Computed values

GaPoBr in Pnnm, No. 58 / r2SCAN+rVV10 / centre of gravity of the occupied Br 4p states with respect to the top of the valence band: -2.37 eV
ThHgBa2S5 in Cmc21, No. 36 / r2SCAN+rVV10 / centre of gravity of the occupied Th 5f states with respect to the top of the valence band: -1.39 eV / S 3p PDOS per atom integrated over occupied states: 5.0 / centre of gravity of the occupied S 3p states with respect to the top of the valence band: -1.74 eV
Bi2InNaCs2 in Ibam, No. 72 / r2SCAN+rVV10 / centre of gravity of the occupied Bi 6s states with respect to the top of the valence band: -10.12 eV / Bi 6p PDOS per atom integrated over occupied states: 4.1 / centre of gravity of the occupied Bi 6p states with respect to the top of the valence band: -1.28 eV
Tl3Pb2UTe6 in C2/m / r2SCAN+rVV10 / centre of gravity of the occupied Te 5p states with respect to the top of the valence band: -1.76 eV
AgSbSCl2 in Cmcm / r2SCAN+rVV10 / centre of gravity of the occupied S 3p states with respect to the top of the valence band: -3.68 eV / Cl 3p PDOS per atom integrated over occupied states: 5.5 / centre of gravity of the occupied Cl 3p states with respect to the top of the valence band: -3.23 eV
PdHg2Tl2Br8 in C2/m, No. 12 / r2SCAN+rVV10 / centre of gravity of the occupied Pd 4d states with respect to the top of the valence band: -1.55 eV / Br 4p PDOS per atom integrated over occupied states: 5.4 / centre of gravity of the occupied Br 4p states with respect to the top of the valence band: -2.23 eV
Nb4Te17I4 in C2/c / r2SCAN+rVV10 / centre of gravity of the occupied I 5p states with respect to the top of the valence band: -1.63 eV
BeRb2GeBr6 in R3, No. 146 / r2SCAN+rVV10 / centre of gravity of the occupied Br 4p states with respect to the top of the valence band: -2.27 eV
CsCmTe2 in R-3m / r2SCAN+rVV10 / centre of gravity of the occupied Te 5s states with respect to the top of the valence band: -10.07 eV / Te 5p PDOS per atom integrated over occupied states: 4.8 / centre of gravity of the occupied Te 5p states with respect to the top of the valence band: -1.51 eV
InTa4Te6Se2 in Imm2 / r2SCAN+rVV10 / centre of gravity of the occupied Te 5s states with respect to the top of the valence band: -11.52 eV / Te 5p PDOS per atom integrated over occupied states: 4.3 / centre of gravity of the occupied Te 5p states with respect to the top of the valence band: -3.11 eV / Se 4p PDOS per atom integrated over occupied states: 4.3 / centre of gravity of the occupied Se 4p states with respect to the top of the valence band: -3.67 eV
La2BiH3 in C2/m / DFT-r2SCAN / centre of gravity of the occupied Bi 6p states with respect to the top of the valence band: -1.43 eV / H 1s PDOS per atom integrated over occupied states: 1.1 / centre of gravity of the occupied H 1s states with respect to the top of the valence band: -3.81 eV
PaNa5Te5 in C2/m, No. 12 / r2SCAN+rVV10 / centre of gravity of the occupied Te 5p states with respect to the top of the valence band: -1.39 eV
PrAsTe in Pnma, No. 62 / r2SCAN+rVV10 / centre of gravity of the occupied Te 5s states with respect to the top of the valence band: -10.96 eV / Te 5p PDOS per atom integrated over occupied states: 4.4 / centre of gravity of the occupied Te 5p states with respect to the top of the valence band: -2.51 eV
HgGa2I2 in R-3m / r2SCAN+rVV10 / centre of gravity of the occupied I 5p states with respect to the top of the valence band: -3.45 eV
C2H10BGa in P212121, No. 19 / r2SCAN+rVV10 / centre of gravity of the occupied C 2p states with respect to the top of the valence band: -2.43 eV / H 1s PDOS per atom integrated over occupied states: 0.9 / centre of gravity of the occupied H 1s states with respect to the top of the valence band: -3.99 eV
Cs3TlBr6 in P21/c / r2SCAN+rVV10 / centre of gravity of the occupied Br 4p states with respect to the top of the valence band: -0.71 eV